orthorhombic Cs2RbMg12As9 (Cmmm) / DFT (r2SCAN) / cell volume per atom: 26.7 Å³ per atom
tetragonal ZnGa4Al4 (I4/mmm) / DFT (r2SCAN) / mean Zn Bader volume: 16.1 Å³ / mean Ga Bader volume: 18.8 Å³ / mean Al Bader volume: 14.2 Å³
cubic NbCu3Po4 (P-43m) / r2SCAN+rVV10 / heat of formation: -0.08 eV atom⁻¹
orthorhombic Pd5Cu6Au (Immm) / DFT (r2SCAN) / unscreened Drude plasma energy: 5.86 eV / plasmonic FOM (−Re ε/Im ε) at 633 nm: 0.51 / percentage of solar radiation absorbed by an opaque slab: 35 % / visible light transmittance of a 10 nm film: 27 % / spectral extent of optical hyperbolicity: 0.00 eV / avg. Im ε_inter for λ from 800 to 2500 nm: 27
tetragonal SrAlAgSn2 (I-4m2) / DFT (PBEsol) / bulk resistivity × MFP, c direction: 32.52 10⁻¹⁶ Ω m²
LiMg2Ga (Fm-3m) / HSE06 + spin-orbit coupling / undoped Seebeck coefficient at room temperature: -4 μV/K / undoped Seebeck coefficient at 600 K: -5 μV/K / undoped Seebeck coefficient at 900 K: -6 μV/K
tetragonal Sc2CuIn (P4/mmm), under 1 GPa / hybrid DFT (HSE06) / lowest q = 0 optical phonon frequency ν_opt (minus sign if imaginary): 111.0 1/cm
monoclinic C5H12ClN3O2 (P21) / r2SCAN + spin-orbit coupling / r2SCAN gap with SOC: 4.81 eV